Simulation summary

Calculations on a PdAuIn2(110) slab (space group Fm-3m, #225) (11.7 Å film) with HSE06 (remark: doubtful: it includes the strain energy of another functional's geometry) yield a specific surface energy of 0.6 J/m2.
Calculations on TiTa3W2N6 (space group P3m1, #156) with HSE06 yield a mean density of states in a window of roughly ±0.4 eV centred on EF of 0.245 states/eV per atom, a spin polarisation near the Fermi level of -22.16 % and a maximum spin magnetic moment on a single atom of 0.314 Bohr magnetons.
Calculations on Li7AuN2 (space group Cmmm) with r2SCAN yield a principal component of the electric field gradient at the nitrogen site of -1.21 ×10²¹ V/m², a quadrupole asymmetry parameter for nitrogen of 0.52, a N quadrupolar coupling magnitude of 0.598 MHz and a max. NQR freq. (N) of 0.526 MHz.
Calculations on Cu2MnO5 (space group P-1) with r²SCAN+U and HSE06 yield a highest LO frequency of the IR-active modes of 943 cm-1.
With r2SCAN, we obtain for PaCo5P2 (space group Immm) a Bader partial charge averaged over Pa sites of 1.72 e, a Bader partial charge averaged over Co sites of -0.08 e and a Bader partial charge averaged over P sites of -0.65 e.
With r2SCAN, we obtain for Na4Al3Si3O12I (space group P-43n, #218) (remark: signs depend on the cell's orientation) a SHG tensor component d14 of 0.38 pm/V.
Calculations on KSrFeF6 (space group P312, #149) with r²SCAN+U shifted to the HSE06 gap yield a photon energy hν at the 1 per micron onset of direct absorption of 5.52 eV, a theoretical onset energy in excess of the band gap Eg of 0.01 eV, a photon energy hν at the 10 per micron onset of direct absorption of 6.11 eV, a direct absorption coefficient at 589 nm of 0.00 per μm and a maximum theoretical PV efficiency for a 0.5-micrometer-thick absorber (direct absorption only) of 0.0 %.
With r2SCAN, we obtain for Tm5Ir3 (space group P4/ncc, #130) a density of states at the Fermi level of 0.56 per eV per atom.
Calculations on Y3MoO6 (space group R-3, #148) (at 300 K) with r²SCAN+U yield a cutoff frequency for 50% of the phonon heat transport in 100 nm grains of 92 cm-1 and a cutoff frequency for 90% of the phonon heat transport in 100 nm grains of 207 cm-1.
With r²SCAN+rVV10, we obtain for Y2Ni2IBr (space group P3m1) a D(EF) with spin-orbit interaction of 0.60 per eV per atom.
Calculations on LaCo6Ga6 (space group Immm, #71) with r2SCAN yield a plasma energy of 3.62 eV, a root-mean-square Fermi velocity of 4.12 ×10⁵ m/s, a ρ0 × λ of 17.8 ×10⁻¹⁶ Ω m², a minimum plasma frequency of 2.91 eV, a highest plasma frequency ωp in any direction of 4.30 eV and a resistivity × MFP along the best axis of 12.5 ×10⁻¹⁶ Ω m².
Calculations on Rb3PuBr7 (space group Cm, #8) with r²SCAN+rVV10 yield a theoretical band gap Eg of 0.8 eV.
Calculations on Cs3TlNp2Se6 (space group C2/m, #12) with r²SCAN+rVV10 yield a hull distance of 15 meV per atom, a cohesive energy per atom of 4.03 eV atom⁻¹, a ρ_calc of 6.25 g/cm³ and a ΔEf with SOC of -1.451 eV atom⁻¹.
With r2SCAN, we obtain for CePuVN4 (space group P-1, #2) a size of the spin moment per cerium atom with spin-orbit interaction included of 0.29 Bohr magnetons, a size of the spin moment per vanadium atom with spin-orbit interaction included of 0.14 Bohr magnetons and a total spin moment (SOC included) of 4.62 μB per formula unit.
With r²SCAN+rVV10, from the Fermi surface, we obtain for Cu3Sn2Sb (space group P63/mmc, #194) an average unscreened plasma frequency of 7.44 eV.
With r²SCAN+rVV10, we obtain for Ni2·H2O (space group Pma2, #28) a ρ_calc of 5.22 g/cm³, an energy relative to competing phases of 219 meV per atom, a cohesive energy per atom of 3.89 eV atom⁻¹ and an electronic DOS g(EF) of 0.47 per eV per atom.